{"formula": "NaLiPdF6", "sg": "P42nm", "xc": "r2SCAN", "mean electron effective mass [electron masses]": 4.10}
{"formula": "Bi1 Cl6 Pu1", "sg": "R-3", "xc": "r2SCAN+rVV10", "mean electron effective mass [electron masses]": 7.50}
{"formula": "CaSO3 (calcium sulfite)", "sg": "Ama2", "xc": "r2SCAN", "mean electron effective mass [electron masses]": 2.30}
{"formula": "CsSbF4 (cesium tetrafluoroantimonate(III))", "sg": "C2", "case": "at the lattice parameters of CsAsF4", "xc": "HSE06", "mean electron effective mass [electron masses]": 1.14}
{"formula": "Ag1 Cs1 Rb1 Sb1", "sg": "Ama2", "xc": "r2SCAN+rVV10", "mean electron effective mass [electron masses]": 0.59}
{"formula": "I6 Nb1 O18 Rb2", "sg": "R-3", "xc": "r2SCAN", "mean electron effective mass [electron masses]": 2.70}
{"formula": "Ruddlesden-Popper barium orthostannate", "case": "under uniaxial strain of +2% in the [110] direction, other dimensions fixed", "xc": "LDA", "mean electron effective mass [electron masses]": 0.37}
{"formula": "In2Al5As6P", "sg": "R3m", "xc": "LDA", "mean electron effective mass [electron masses]": 0.09}